Computed values

Crystal	Space group	Case	Method	Remark	Calculated band gap [eV]	lab value
CsK2PaF8	No. 119	-	HSE	-	6.7	-
hexalithium uranate	No. 166	uniaxial [1-100] strain of +2%	HSE	-	4.0	-
K2FePt2O6	C2/m	-	HSE	-	1.7	-
PdGeS3	C2/m	-	TASK	-	1.6	-
ScCr2Si2	No. 139	-	PBEsol+DMFT	not the ground state	0.0	-
CaBiCoO5	No. 14	-	HSE	-	2.5	-
Nb12O29(SeO4)	No. 5	-	HSE	-	3.5	-
Li2ZnSiS4	No. 31	-	HSE	-	4.1	Li2ZnSiS4 (orthorhombic): band gap 3.9 eV
BaAgScTe3	P21/m	-	r2SCAN+rVV10	-	0.6	-
RaZn2Si2O7	No. 63	-	HSE	-	5.0	-
cubic sodium antimonide	No. 225	uniaxial [001] strain of -1%	revM06	-	2.7	Na3Sb (hexagonal, Na3As type, P63/mmc): band gap 1.1 eV (n-type)
(100) YIrSi3 surface	No. 107	6.2 Å thick layer	HSE12s	-	0.0	-
Ag3VS4	No. 31	-	HSE	-	1.4	-
Mg2ScWO6	No. 1	-	HSE	-	1.8	-
TiNbSbO6	No. 2	-	an optimally tuned hybrid with spin-orbit coupling	-	3.7	-
BaPb(BO3)2	R-3	-	HSE	-	3.5	-
Lu2H3As3O9	Pnma	-	r²SCAN	-	4.4	-
(110) Sc5PdNi4 surface	No. 123	4.5 Å thick layer	HSE	-	0.0	-
Cs3NbPoS3	No. 160	-	HSE	-	2.9	-
V2O3F	No. 38	-	HSE	-	1.9	-
BaSr(CN2)I2	No. 8	-	HSE	-	4.7	-
PdPtAgS3	No. 12	-	HSE	-	1.1	-
Cu2InGaS4	No. 121	-	HSE	-	1.4	-
Ta2TeS3	No. 44	-	HSE	-	0.0	-